Within GGA-PBEsol, rhombohedral Pb2Sn5Si3 (#160) (keeping the Sn5Ge2Si3 lattice) (remark: without LO-TO splitting) is found to have a highest phonon wavenumber at q = 0 (without LO–TO splitting) of 376 1/cm. Within EAM (force field), tetragonal CuMo2Ti3 (#123) is found to have a bulk modulus K of 146 GPa. rock-salt LaTe was studied in r²SCAN+rVV10, where its calculated band gap Eg equals 0.0 eV. As measured, it has a band gap of 0 eV (NaCl type, a metal, no gap). Within r²SCAN+rVV10 shifted to the HSE06 gap, ZnBeTe2 (Pmc21) is found to have a calculated excess of the optical onset over the energy gap of 0.67 eV, a photon energy hν at the 10 per micron onset of direct absorption of 3.90 eV, a linear absorption coefficient (direct transitions, 589 nm) of 0.00 per μm and an ideal solar conversion efficiency of a 0.5 micron thick PV cell without phonon-assisted absorption of 3.5 %. trigonal Os2NaK3O8 (#164) was studied in r²SCAN, where its atomization energy per atom with SOC equals 4.50 eV per atom. trigonal PuYCsI6 (#149) was studied in HSE, where its calculated Eg^dir equals 1.50 eV. Within r²SCAN, orthorhombic Li13Si4 (#55) is found to have an interband ε2 at 0.5 eV of 6.3, an interband ε2 at 0.75 eV of 8.4, an interband ε2 at 1 eV of 12, an interband ε2 at 1.25 eV of 11, an interband ε2 at 1.5 eV of 9.1 and an interband ε2 at 2 eV of 9.9. tetragonal SnMgSe2 (#123) (3/3 SL) was studied in GGA-PBEsol, where its density equals 5.278 g/cc, its average nearest-neighbor distance equals 2.746 Å, its length of lattice vector a equals 4.084 Å, its cell length c equals 17.03 Å, its average distance from Sn to its 6 nearest neighbors equals 2.924 Å and its average distance from Mg to its 6 nearest neighbors equals 2.820 Å. Within r²SCAN, tetragonal Fr3NaO8 (#121) is found to have a formation enthalpy of -0.8 eV per atom. monoclinic Li3BN2 (#14) was studied in r²SCAN with spin–orbit coupling, where its r²SCAN bandgap including SOC equals 4.00 eV. orthorhombic PtMgLa2Se5 (#26) was studied in r²SCAN+rVV10, where its density equals 6.57 g/cc, its formation energy ΔEcp relative to the most competing phases equals 110 meV atom⁻¹ and its cohesive energy equals 4.93 eV per atom. Si on Ta's site in amorphous Ta2O5 (mean over sites) was studied in HSE (remark: this method failed its lab check; a learned potential made the glass; the carrier often lies away from the defect), where its (0/-) level relative to the valence band maximum equals 1.20 eV, its (0/-) level's depth below the conduction band minimum equals 3.68 eV, its (-/2-) level relative to the valence band maximum equals 4.67 eV, its (-/2-) level's depth below the conduction band minimum equals 0.22 eV, its (2-/3-) level relative to the valence band maximum equals 4.75 eV and its (2-/3-) level's depth below the conduction band minimum equals 0.13 eV.